## YSc2AlInN5 in Cm
B3PW91 results
remark: doubtful: it includes the strain energy of another functional's geometry
energy of mixing from YSc2In2N5 and YSc2Al2N5 in the Cm structure: 19.15 meV/atom